First-principles data

orthorhombic WMoTe₂S₂ (1 0 0) surface [Pmc2₁]
functional: r2SCAN+rVV10
VBM depth below vacuum: 4.79 eV

orthorhombic Zn₂SnGeN₄ (1 1 0) surface [Pmn2₁], top layer GeN, then ZnN, from the bulk band edges
functional: HSE06
VBM depth below vacuum: 6.14 eV

AlPSiS, neutral v_Si in a sheet, 48 atoms/cell
functional: GAM
remark: doubtful
VBM depth below vacuum: 5.77 eV

rhombohedral GeAs₂Se₄ (101̄4) surface [R3̄m], top layer Se, then As, from the bulk band edges
functional: HSE06
VBM depth below vacuum: 5.09 eV

LiB3O5 [P21], (101) surface
functional: r²SCAN
VBM depth below vacuum: 6.83 eV

orthorhombic KNaGeO₃ (1 1 0) surface [Pna2₁], top layer Na, then KO, from the bulk band edges
functional: r²SCAN
VBM depth below vacuum: 4.81 eV

triclinic AuCoF₆ [P1̄], 2D sheet, 1-layer
functional: PBEsol+SOC
VBM depth below vacuum: 7.98 eV

monoclinic Cu₂ZnSiSe₂S₂ (1 1 0) surface [C2], top layer a half layer of Zn, then Se, from the bulk band edges
functional: HSE06
VBM depth below vacuum: 5.57 eV

RbLiBr2 [Cmcm], (001) surface, ending in half a plane of Br over RbLiBr, from the bulk band edges
functional: r2SCAN+rVV10
VBM depth below vacuum: 7.39 eV

orthorhombic Cs₂Al₂As₂O₇ (1 1 0) surface [Imm2], top layer a half layer of CsO₂, then As, from the bulk band edges
functional: HSE06
VBM depth below vacuum: 6.50 eV

rock-salt calcium sulphide (1 0 0) surface [Fm3̄m], top layer CaS, then CaS, from the bulk band edges
functional: HSE06
VBM depth below vacuum: 5.40 eV

CuCrZrS4 [Imma], (001) surface, ending in Cu over Cr2S4, from the bulk band edges
functional: r²SCAN
VBM depth below vacuum: 5.45 eV

cubic cesium hexanitrocobaltate(III) (Cs₃Co(NO₂)₆) [Fm3̄], (1 1 0) surface, top layer O (out of N₂O), then 2 O, 2 N (out of N₂O) and O, from the bulk band edges
functional: HSE06
VBM depth below vacuum: 7.89 eV

Zn2Ge3O8 [P4332], (110) surface, ending in half a plane of Ge2O4 over 2 O, from the bulk band edges
functional: r²SCAN
VBM depth below vacuum: 8.34 eV

orthorhombic KPbBi (0 0 1) surface [Pnma]
functional: r2SCAN+rVV10
VBM depth below vacuum: 3.00 eV

cubic Rb₂InAlF₆ (1 1 1) surface [Fm3̄m]
functional: r²SCAN
VBM depth below vacuum: 4.98 eV